DFT-HSE06 run on monoclinic dysprosium oxysulfate in No. 15 (remark: 4f levels left out) finished: calculated direct band gap = 7.18 eV
r2SCAN + SOC run on orthorhombic SrLaAgSe2S in No. 63, free holes finished: Seebeck coefficient at 600 K and a carrier concentration of 1e+18 cm⁻³ = 662 μV/K, Seebeck coefficient at 600 K and a carrier concentration of 1e+19 cm⁻³ = 464 μV/K, Seebeck coefficient at 600 K and a carrier concentration of 1e+20 cm⁻³ = 272 μV/K, Seebeck coefficient at 600 K and a carrier concentration of 1e+21 cm⁻³ = 121 μV/K
DFT-r2SCAN run on tetragonal BeCdSi2P4 in No. 82 (remark: signs depend on the cell's orientation) finished: ionic Pockels coefficient r63 = -0.13 pm/V, ionic Pockels coefficient r41 = -0.12 pm/V, ionic Pockels coefficient r51 = -0.01 pm/V, ionic Pockels coefficient r13 = -0.04 pm/V
MVS run on Ga4N3As in P3m1, -1.5% uniaxial strain along [1-100] finished: electronic DOS in a window of about ±0.2 eV centered on the Fermi energy = 0.073 states/eV per atom
DFT-r2SCAN run on tetragonal ScTi2Co3 in No. 123 finished: net magnetization = 0.3 μB per atom
r2SCAN+rVV10 run on MgCd4S5 in I-4 finished: max. phonon frequency = 369 cm^-1, highest LO phonon frequency at Γ = 369 cm^-1, mean phonon frequency = 191 cm^-1, Debye temperature θD from the average phonon frequency = 366 K, maximum phonon gap = 52 cm^-1, zero-point energy = 35.5 meV/atom
DFT (LDA) run on cubic ordered Ga0.5Al0.5Ni in No. 225 finished: V/N = 11 Å³ per atom
r2SCAN+D4 run on orthorhombic barium indium oxide in No. 46, uniaxially strained by +2.4% along [100] finished: mean electronic dielectric constant ε∞ = 4.170, long-wavelength index of refraction (isotropic average) = 2.042